First-principles data

ScInNb$_{2}$O$_{8}$ (P2, No. 3) by PBEsol -> mean electronic relative permittivity 5.363, mean linear thermal expansion coefficient at 300 K 4.022 10⁻⁶/K, mean Grüneisen parameter at 300 K 0.772, heat capacity at constant pressure at 300 K 228.6 J/(mol K), entropy at 298.15 K 220.0 J/(mol K), long-wavelength refractive index (mean over directions) 2.316
TiGaSi (Cmcm) by PBEsol+DMFT -> electronic heat capacity coefficient γ 4.197 mJ/(mol K²)